Compound	Space group	Case	Functional	Remark	Result
Tl$_4$Sc$_3$NpTe$_8$	R$\bar{3}$m, no. 166	-	r2SCAN+rVV10	-	calculated VBM–CBM gap 0.45 eV
ThIr$_3$B$_2$	P6/mmm, no. 191	-	Meep, on r2SCAN	-	wire-grid polarizer extinction ratio at 248 nm 33.8 dB; pass-axis transmittance of the wire grid at 248 nm 44 %
CsTlP$_2$S$_6$	Pmmn, no. 59	-	DFT-HSE06	-	calculated minimum vertical gap between the valence and conduction bands 2.86 eV; calculated band gap with SOC 2.85 eV
WRu$_5$Ga$_4$	P4/mmm, no. 123	-	DFT-r2SCAN	-	N(E$_F$) 0.77 per eV per atom
ordered Hf$_{0.25}$Ti$_{0.75}$As	P3m1, no. 156	-	DFT-r2SCAN	metallic, and in good metals electrons carry most of the heat	bulk modulus divided by modulus of rigidity 1.64; longitudinal acoustic velocity 5.67 km s⁻¹; shear wave velocity 3.29 km s⁻¹; mean sound speed 3.65 km s⁻¹; Debye temp. 415 K; κ$_{ph}$,min 0.99 W/m·K
ordered Ba$_{0.5}$Ca$_{0.5}$N$_6$	Pm, no. 6	-	DFT-PBEsol	-	average ε$_∞$ 3.238; n$_{avg}$ (long-wavelength limit, mean over directions) 1.799
Al4B2As3Sb3	P3m1	-	PET-OMat-S (machine-learned potential)	-	softest optical mode frequency at q = 0 (negative if unstable) 29.89 cm⁻¹
AgGaSiSe4	I-4	Se vacancy	r2SCAN+rVV10 with HSE06 band edges	-	(+2/0) level relative to the valence band maximum 0.41 eV; (+2/0) level's depth below the conduction band minimum 2.23 eV; (0/-1) level relative to the valence band maximum 1.49 eV; (0/-1) level's depth below the conduction band minimum 1.16 eV; (-1/-2) level relative to the valence band maximum 1.99 eV; (-1/-2) level's depth below the conduction band minimum 0.65 eV